Calculated properties

At the SCAN+rVV10 level, MgZn₂O₃ (space group P3m1) shows a unit cell volume of 70.22 Å³, a number of formula units Z of 1 and a volume per atom of 11.70 Å³.
According to PBEsol, LiThCd₂ (space group Fm3̄m) has a conventional cell volume of 377.8 Å³ and a number of formula units Z of 4.
According to PBEsol, W₃VC₂Si₂ (space group P3m1) has a conventional cell volume (Z = 1) of 98.27 Å³ and a volume per atom of 12.28 Å³.
At the PBEsol level, RbLiH₂Br₄ (space group I222) shows a conventional cell volume (16 atoms) of 424.8 Å³.